DFT results

Compound	Space group	Method	Remark	Result
Hf₃MoC₄	R3̄m	r2SCAN meta-GGA	-	magnetic moment 0.00 μB per formula unit
SrCaFePbO₆	F4̄3m	r2SCAN meta-GGA	another spin order may be lower	total magnetic moment 4.00 μB per formula unit
delafossite AgAlO₂	R3̄m	DFT (PBE)	-	total magnetic moment 0.00 μB/formula unit
Tl₂TiO₃	Cmc2₁	HSEsol	-	magnetic moment 0.00 μB/formula unit
Pt4Zn3Al	I4/mmm	r2SCAN meta-GGA	-	net magnetic moment 0.00 μB per formula unit
LiZrCoPb	P4₂/mmc	BEEF-vdW	another spin order may be lower	net magnetic moment 0.50 μB per formula unit
La3Pd2Tl3	P-62m	r2SCAN+rVV10	-	net magnetic moment 0.00 μB per formula unit
Bi₂O₃	P3₂	r2SCAN meta-GGA	-	magnetic moment per formula unit 0.00 μB
ZrTi₂N₃	P6̄2c	r2SCAN meta-GGA	another spin order may be lower	total magnetic moment 1.79 μB per formula unit
B₂SeS₂	R32	r2SCAN+rVV10	-	magnetic moment 0.00 μB/formula unit
GdCo3B2	P6/mmm	DFT (PBEsol)	other calculations of this phase find no net moment	total moment μ_tot 6.94 μB per formula unit
α-SnO	-	r2SCAN meta-GGA	-	magnetic moment 0.00 μB/formula unit